DFT results

crystal  space group  functional  result
BaWF6  No. 12  r2SCAN+U  magnetic moment per atom 0.25 μ_B/atom
BaDy2O4  No. 62  r²SCAN  Ba root mean square displacement (1D RMSD) at 0 K 0.035 angstrom; Dy root mean square displacement (1D RMSD) at 0 K 0.030 angstrom; O root mean square displacement (1D RMSD) at 0 K 0.057 angstrom
FrCaAsO4  No. 11  r²SCAN  principal EFG component Vzz at the Fr site -20.9 ×10²¹ V/m²; asymmetry parameter of the electric field gradient at Fr 0.89; principal EFG component Vzz at the Ca site -1.70 ×10²¹ V/m²; asymmetry parameter of the electric field gradient at Ca 0.48; magnitude of the Ca quadrupole coupling constant 1.67 MHz; max. NQR freq. (Ca) 0.350 MHz
Rb2GeF6  P63mc  DD-RSH-CAM with spin-orbit coupling  calculated bandgap 13.51 eV